Simulation summary

PBEsol run on AcInOTe2 (P4/nmm) finished: cell volume V (10 atoms) = 272.9 Å³, volume per atom = 27.29 Å³
PBE run on GaAlO3 (R-3) finished: volume of the unit cell (hexagonal axes) = 281.1 Å³, number of atoms in the cell = 30
PBEsol run on VF3Cl (Pm-3m) finished: unit-cell volume = 60.19 Å³, number of atoms in the cell = 5
PET-OMAD-S (machine-learned potential) run on ordered TiPtSi0.75Ge0.25 (P-43m) finished: cell volume (12 atoms) = 201.2 Å³
PET-OMat-S (machine-learned potential) run on MnRu2As (Fm-3m) finished: unit cell volume (16 atoms) = 220.7 Å³
r²SCAN+rVV10 run on C11H6F5NO2 (P-1) finished: conventional cell volume = 506.5 Å³, number of formula units Z = 2, volume per atom = 10.13 Å³
vdW-DF run on fluorite-type barium bromide finished: cell volume V = 473.3 Å³, number of atoms in the cell = 12, volume per atom = 39.44 Å³
PBE run on L10 NiCu (P4/mmm) finished: cell volume = 22.76 Å³, number of formula units Z = 1, volume per atom = 11.38 Å³
GFN1-xTB (tight binding) run on SnGeSi6 (Pmm2) finished: unit cell volume = 186.5 Å³, number of formula units Z = 1
r²SCAN run on gamma-YDS finished: unit cell volume = 283.8 Å³, number of atoms in the cell = 22
MACE-MPA-0 (machine-learned potential) run on LiHfPtGa (F-43m) finished: volume of the conventional unit cell (16 atoms) = 247.6 Å³
r²SCAN+rVV10 run on Li2TcI6 (C2/m) finished: unit-cell volume = 570.8 Å³, number of atoms in the cell = 18
r²SCAN run on cadmium telluride finished: volume of the unit cell (8 atoms) = 282.0 Å³, volume per atom = 35.25 Å³
PET-OMat-S (machine-learned potential) run on Cu3SbSe4 (I-42m) finished: cell volume V = 372.4 Å³, number of formula units Z = 2
LDA run on Sr2ZrSnO6 (P4/mmm) finished: cell volume = 134.3 Å³, number of atoms in the cell = 10
LDA run on Pb2TiMoO6 (I4/m) finished: cell volume V = 239.8 Å³, number of formula units Z = 2
LDA run on ordered Sc0.5Al0.25In0.25N (Pmmm) finished: unit cell volume (8 atoms) = 84.65 Å³
PBEsol run on Re2CrMoO12 (I4/mmm) finished: unit-cell volume (32 atoms) = 410.8 Å³, volume per atom = 12.84 Å³
MACE-MPA-0 (machine-learned potential) run on χ-WCo3 finished: conventional cell volume = 92.60 Å³, number of formula units Z = 2
r²SCAN run on La4SnGeN (Cmcm) finished: cell volume V = 818.2 Å³, number of atoms in the cell = 28
SCAN run on gold finished: conventional cell volume (4 atoms) = 69.69 Å³, volume per atom = 17.42 Å³
r²SCAN run on ScAu2 (I4/mmm) finished: unit cell volume (Z = 2) = 109.9 Å³
r²SCAN run on CsRbPbSn (C2/c) finished: unit cell volume = 1530 Å³, number of atoms in the cell = 32
rVV10 run on Fe3Pd4Ni (I4/mmm) finished: cell volume (16 atoms) = 223.5 Å³